Simulation summary

Compound & Space group & Functional & Remark & Result \\
\hline
La$_{2}$Ir$_{4}$GaP$_{3}$ & P$\bar{4}$m2 & r2SCAN meta-GGA & - & states at the Fermi level per eV per atom of its element (La 5d) 0.76; states at the Fermi level per eV per atom of its element (La 4f) 0.11; states at the Fermi level per eV per atom of its element (Ir 5d) 0.44; states at the Fermi level per eV per atom of its element (Ga 4s) 0.092; states at the Fermi level per eV per atom of its element (Ga 4p) 0.54; states at the Fermi level per eV per atom of its element (P 3p) 0.26 \\
non-crystalline 67.5SiO$_{2}$–17.9B$_{2}$O$_{3}$–14.6Na$_{2}$O (mol%) & - & r2SCAN+rVV10 & a learned potential made the glass & electronic dielectric constant 2.20; static dielectric constant 5.02 \\